First-principles data

When Ba₈Pd₁₁ (R3̄m, No. 166) is calculated with r²SCAN, the conventional cell volume (hexagonal axes, Z = 3) is 1516 Å³.
We ran GGA-PBEsol on Lu₆O₁₂W (R3̄, No. 148) and found that its unit cell volume (hexagonal axes, 57 atoms) is 723.6 Å³.
We ran r²SCAN on Th8PaNi18Ir27 (P6/mmm) and found that its unit cell volume (Z = 1) is 861.8 Å³.
When K2Al2Po3Te (Fmm2) is calculated with r²SCAN, the volume of the unit cell is 1109 Å³ and the number of atoms in the cell is 32.
We ran MACE-MPA-0 (machine-learned potential) on Cd₇O₃Te₄ (R3m, No. 160) and found that its unit cell volume (hexagonal axes) is 1144 Å³ and its number of formula units Z is 3.
When GaMoO2 (P2/c) is calculated with r²SCAN, the conventional cell volume (Z = 2) is 92.00 Å³.
When Nb₃SbSnZr₃ (R3, No. 146) is calculated with GGA-PBE, the cell volume (hexagonal axes) is 497.4 Å³ and the number of formula units Z is 3.
We ran DFT-LDA on AlOZr₆ (R3̄, No. 148) and found that its volume of the unit cell (hexagonal axes) is 449.3 Å³ and its number of atoms in the cell is 24.
We ran SCAN+rVV10 on CaCuFTe (P4/nmm, No. 129) and found that its unit-cell volume (Z = 2) is 147.7 Å³.
When HgMgSeTe (R3m, No. 160) is calculated with rSCAN, the volume of the unit cell (hexagonal axes) is 373.0 Å³ and the number of formula units Z is 3.
When GeS₇Sb₃Sc (P3m1, No. 156) is calculated with rVV10, the cell volume V is 285.0 Å³ and the number of atoms in the cell is 12.
We ran CHGNet 0.3.0 (machine-learned potential) on hcp Zn (P63/mmc) and found that its cell volume (2 atoms) is 30.72 Å³.